First-principles data

Formula & Symmetry & Theory & Result \\
\hline
BiMoO$_{4}$ & Cmcm & r2SCAN+rVV10 & volume of the conventional unit cell (Z = 4) 320.9 Å³ \\
ZrVRu & Imma & r2SCAN & conventional cell volume (12 atoms) 195.7 Å³ \\
Ti$_{5}$Cr & P4/mmm & r2SCAN+rVV10 & volume of the conventional unit cell (Z = 1) 96.36 Å³ \\
Hf6IrMo11O48 & Cm & r2SCAN+rVV10 & conventional cell volume 1983 Å³; number of formula units Z 2; volume per atom 15.02 Å³ \\